We ran HSE06 + spin-orbit coupling on holes in CdZn4O5 (I-4m2) and found that its absolute Seebeck coefficient S(T = 300 K) at doping level N = 1e+18 cm⁻³ is 662 μV K⁻¹, its absolute Seebeck coefficient S(T = 300 K) at doping level N = 1e+19 cm⁻³ is 465 μV K⁻¹, its absolute Seebeck coefficient S(T = 300 K) at doping level N = 1e+20 cm⁻³ is 274 μV K⁻¹ and its absolute Seebeck coefficient S(T = 300 K) at doping level N = 1e+21 cm⁻³ is 106 μV K⁻¹. When electrons in the conduction band of NaBN2H6 (P21/c, #14) is calculated with r2SCAN + spin-orbit coupling, the absolute Seebeck coefficient S(T = 300 K) at doping level N = 1e+18 cm⁻³ is -597 μV K⁻¹, the absolute Seebeck coefficient S(T = 300 K) at doping level N = 1e+19 cm⁻³ is -400 μV K⁻¹, the absolute Seebeck coefficient S(T = 300 K) at doping level N = 1e+20 cm⁻³ is -210 μV K⁻¹ and the absolute Seebeck coefficient S(T = 300 K) at doping level N = 1e+21 cm⁻³ is -67 μV K⁻¹.